Simulation summary

Q: What does r²SCAN+D4 give for 1T-VS2 (P-3m1)?
A: The ΔEf is -1.04 eV per atom.